Compound & Space group & System & Theory & Coefficient of the T-linear term in the electronic heat capacity [mJ/(mol K²)] \\
\hline
orthorhombic Nb$_{2}$CN & Cmc2$_{1}$, orthorhombic & (110) surface, 4.1 Å thick layer & PBEsol+DMFT & 5.780 \\
orthorhombic RuCo2NiIrAl5 & Amm2 & - & PBEsol+DMFT & 14.54 \\